Computed values

NdB4 (P4/mbm), (221) surface, ending in 2 B over Nd and, on the other side, ending in Nd over 4 B by r2SCAN meta-GGA => mean E_surf 1.97 J m⁻², average isotropic surface stress (positive = tensile) 0.8 N/m